Computed values

| compound | symmetry | method | formation energy [eV/atom] |
|---|---|---|---|
| NaAuS4O14 | P21/c | r2SCAN | -1.2 |